At the DFT (PBEsol) level, Al1 Ga1 In6 N8 (P3m1) shows a ΔEf of -0.2 eV/atom.
According to DFT (r2SCAN), the neutral titanium vacancy (V_Ti) (site 2 of 2) in C5 Hf1 Ti4 (R-3m) (40-atom cell, from the pure elements) has a defect formation energy of 9.7 eV.
At the r2SCAN+rVV10 level, C12H13NO3S (P21) shows a mean atomic volume of 10 Å³ per atom.
According to DFT (r2SCAN), SrLaPt2P2 (P63/mmc) has an average atomic basin volume of strontium from Bader analysis of 18.1 Å^3, an average atomic basin volume of lanthanum from Bader analysis of 20.2 Å^3, an average atomic basin volume of platinum from Bader analysis of 24.7 Å^3 and an average atomic basin volume of phosphorus from Bader analysis of 21.0 Å^3.